Calculated properties

At the DFT-PBE level, rutile-type ZrO2 in P42/mnm shows a unit cell volume of 78.51 Å³ and a number of atoms in the cell of 6. According to r2SCAN+rVV10, Li2TlBi intermetallic in Fm-3m has a cell volume of 358.4 Å³ and a number of formula units Z of 4. According to DFT-PBE, HfNbC2 (hafnium niobium carbide) in Imma has a unit cell volume of 379.6 Å³ and a number of formula units Z of 8. At the DFT (r2SCAN) level, KTeOF5 in P4/nmm shows a cell volume (Z = 2) of 284.2 Å³. According to MACE-MPA-0 (machine-learned potential), Hf2Ti2P in P-3m1 has a unit cell volume (5 atoms) of 95.79 Å³. According to r2SCAN+rVV10, NaTlTeSe2 in Cmc21 has a cell volume (Z = 4) of 563.8 Å³. According to hybrid DFT (HSE06), Nb2CuS5O in P1 has a unit cell volume (9 atoms) of 194.0 Å³. At the HSEsol level, Mg3HgTe4 (magnesium mercury telluride) in P-43m shows a unit cell volume (8 atoms) of 266.2 Å³. At the DFT-PBEsol level, Mo2N in I41/amd shows a cell volume V (Z = 4) of 141.2 Å³. At the DFT (r2SCAN) level, Hf4C3As in P63/mmc shows a unit cell volume of 225.6 Å³, a number of atoms in the cell of 16 and a volume per atom of 14.10 Å³. At the rev-vdW-DF2 level, PbSe3 (lead selenide) in P21/m shows a cell volume of 234.4 Å³ and a number of formula units Z of 2. At the DFT (r2SCAN) level, Tl2Ge2Te3 in R-3m shows a cell volume (hexagonal axes) of 675.4 Å³, a number of atoms in the cell of 21 and a volume per atom of 32.16 Å³. According to DFT (r2SCAN), Gd4Pt2N in Fd-3m has a unit-cell volume of 2368 Å³ and a number of atoms in the cell of 112. According to mBEEF, InAgSe2O8 in C2/m has a unit cell volume of 374.5 Å³ and a number of atoms in the cell of 24. At the r2SCAN+SOC level, Cs4Br3I in Cmmm shows a cell volume of 822.9 Å³, a number of formula units Z of 2 and a volume per atom of 51.43 Å³. According to r2SCAN+rVV10, elpasolite caesium silver antimony chloride has a volume of the conventional unit cell of 1196 Å³ and a number of atoms in the cell of 40.